Computed values

When rhombohedral zinc silicon diphosphide in R3m is calculated with DFT-PBEsol, the volume of the conventional unit cell (hexagonal axes) is 227.1 Å³ and the number of atoms in the cell is 12.
When tetragonal Co4ZnIn3 in P4/mmm is calculated with BEEF-vdW, the volume of the conventional unit cell (Z = 1) is 116.7 Å³ and the volume per atom is 14.58 Å³.
When VCoSi in F-43m is calculated with DFT-r2SCAN, the volume of the conventional unit cell (Z = 4) is 156.0 Å³.
We ran vdW-DF-cx on trigonal In2Ga6Te3Se5 in P3m1 and found that its volume of the conventional unit cell is 456.8 Å³ and its number of atoms in the cell is 16.